Q: What does DFT (PBEsol) give for the Ti-Cd compound TiCd in P4/nmm, #129?
A: The phonon-limited resistivity at 300 K is 22.5 μΩ cm.